At the anisotropic Eliashberg theory in PBEsol level, Ti2HgC (space group P63/mmc) shows a superconducting transition temperature from anisotropic Eliashberg theory of 0.0 K.